First-principles data

| Crystal | Symmetry | System | Method | Remark | Result |
|---|---|---|---|---|---|
| K4Sm3TbTe8 | #166 | - | r²SCAN+rVV10 | - | mean electron effective mass 0.52 electron masses |
| La2RhPt3Si4 | #115 | - | DFT (r2SCAN) | - | volume 18.0 Å³ per atom |
| Nb2CrFeRu2 | #12 | - | DFT (r2SCAN) | doubtful: it includes the strain energy of another functional's geometry | formation energy -0.05 eV per atom |
| Ba3GdInS6 | R-3c | - | hybrid DFT (HSE06) | - | calculated least direct gap 3.53 eV |
| CsOsHBr6 | #2 | - | hybrid DFT (HSE06) | - | calculated band gap 1.37 eV |
| ferrous pyrophosphate | #12 | uniaxially strained by +1% along [010] | PBEsol+DMFT | - | largest lasting moment of a d shell in the paramagnet 3.876 μB; largest instantaneous moment of a d shell 3.893 μB |
| TiSnS2Se2 | #44 | - | DFT (r2SCAN) | - | density of states within about 0.4 eV of the Fermi level 0.191 states/eV per atom |
| Na2ScMoO4 | #10 | - | r²SCAN+U shifted to the HSE06 gap | - | refractive index at long wavelengths 2.03; electronic permittivity 4.11; refractive index at 589 nm 2.09; birefringence at long wavelengths 0.164; birefringence at 589 nm 0.198; Abbe number 20 |
| silicon diselenide | #14 | self-localized electron | r²SCAN+rVV10 | - | trapping energy 0.03 eV; level below conduction band 0.84 eV; distortion energy 0.81 eV; hopping barrier 0.03 eV |
| Ba2CePaN4 | #10 | - | DFT (r2SCAN) | - | sizes of spin moments (with spin-orbit coupling, Ce) 0.18 μB; net spin moment (with spin-orbit coupling) 0.33 μB per formula unit |
| TlSrLaBr6 | #163 | - | r²SCAN+rVV10 | - | electrons per atom (filled shells, Tl 6s) 2.0; band centre from the valence band top (filled shells, Tl 6s) -3.27 eV; electrons per atom (filled shells, Tl 6p) 0.8; electrons per atom (filled shells, La 5d) 1.6; electrons per atom (filled shells, La 4f) 0.2; band centre from the valence band top (filled shells, La 4f) -1.25 eV |
| cubic potassium manganese chloride | - | -3% biaxial strain parallel to (111), zero out-of-plane strain | DFT (r2SCAN) | doubtful | mean electron effective mass 5.12 electron masses |
| Cs2Mn3InF12 | R-3m | - | r²SCAN+U | - | volume 17.3 Å³ per atom |
| FeAl3Si2 | Pbcn | - | DFT (r2SCAN) | - | rms displacement along one axis at 298 K (Fe) 0.056 Å; rms displacement along one axis at 298 K (Al) 0.081 Å; rms displacement along one axis at 298 K (Si) 0.077 Å |
| BiSb3Te3S3 | #8 | - | r²SCAN+rVV10 | - | energy above hull 31 meV/atom; cohesive energy 3.00 eV/atom; density 5.88 g/cm³; formation energy with spin-orbit coupling -0.198 eV/atom |
| Cu2Ga2Se3S | C2 | (11-1) surface | DFT (r2SCAN) | - | surface energy 0.44 J/m² |
| Sr3Te2Se | #71 | at a temperature of 600 K | r²SCAN+rVV10 | - | lattice thermal conductivity within one 100 nm grain (a) 2.1 W/(m K); lattice thermal conductivity within one 100 nm grain (b) 2.4 W/(m K); lattice thermal conductivity within one 100 nm grain (c) 2.0 W/(m K) |
| NaLiMgZrSe4 | P2/m | -1.5% uniaxial strain along [100] | AK13 | - | calculated band gap 1.13 eV |
| Ti2TaPt | P42/mmc | - | DFT (r2SCAN) | - | mean Bader charge (Ti) 1.03 e; mean Bader charge (Ta) 0.49 e; mean Bader charge (Pt) -2.55 e |
| Mg2PdO4 | #65 | - | DFT (r2SCAN) | - | volume 10.8 Å³ per atom |
| Ca4Mg3Cu2 | #12 | - | DFT (r2SCAN) | - | states at the Fermi level per eV per atom of its element (Ca 3d) 0.69; states at the Fermi level per eV per atom of its element (Cu 3d) 0.061 |
| LaMn2P2 | #139 | - | DFT (r2SCAN) | - | states at the Fermi level per eV per atom of its element (La 5d) 0.68; states at the Fermi level per eV per atom of its element (La 4f) 0.055; states at the Fermi level per eV per atom of its element (Mn 3d) 0.59; states at the Fermi level per eV per atom of its element (P 3p) 0.043 |
| In3Ta3O6(BO3)2 | #189 | - | DFT (r2SCAN) | - | mean Bader charge (In) 0.88 e; mean Bader charge (Ta) 3.08 e; mean Bader charge (B) 2.42 e; mean Bader charge (O) -1.39 e |
| Sr2PtCu | #160 | - | r²SCAN+rVV10 | - | mean Bader basin volume (Sr) 35.0 Å³; mean Bader basin volume (Pt) 34.7 Å³; mean Bader basin volume (Cu) 21.1 Å³ |
| ordered Al1.5In0.5SiO5 | #34 | - | DFT (PBEsol) | - | calculated smallest direct gap 4.130 eV |
| HfAuGa | F-43m | at 600 K | DFT (r2SCAN) | - | median free path (heat carriers) 53 nm; median speed (heat carriers) 2.2 km/s; median lifetime (heat carriers) 19 ps |
| CsGdTeS | P-6m2 | - | r²SCAN+rVV10 shifted to the HSE06 gap | - | refractive index at long wavelengths 2.41; electronic permittivity 5.80; refractive index at 589 nm 2.68; birefringence at long wavelengths 0.104; birefringence at 589 nm 0.254; onset of direct absorption at 1 per μm 2.47 eV |
| SrMoC | #129 | - | DFT (r2SCAN) | - | density 4.14 g/cm³; energy above competing phases 247 meV/atom; cohesive energy 4.88 eV/atom |
| AgPt3AlGa | #26 | - | DFT (r2SCAN) | - | density 14.44 g/cm³; mean distance to the nearest neighbour 2.590 Å; lattice constant a 2.831 Å; lattice constant b 9.319 Å; lattice constant c 6.886 Å; mean distance from Ag to its 12 nearest neighbours 2.840 Å |
| wurtzite aluminum nitride | #186 | Y_Al–Li_Al | DFT (r2SCAN) | - | binding energy (positive if they attract) (Li_Al(-1) + Y_Al(0) → Li_Al–Y_Al(-1)) 0.31 eV; binding energy (positive if they attract) (Li_Al(-2) + Y_Al(0) → Li_Al–Y_Al(-2)) 0.18 eV |
| CuGaCr4Te8 | #216 | - | r²SCAN+rVV10 | - | elastic constant (C11) 92.6 GPa; elastic constant (C12) 45.2 GPa; elastic constant (C44) 31.2 GPa |
| Sr2AgSbO6 | #14 | - | hybrid DFT (HSE06) | - | calculated least direct gap 2.65 eV; calculated band gap with spin-orbit coupling 2.51 eV; calculated least direct gap with spin-orbit coupling 2.65 eV |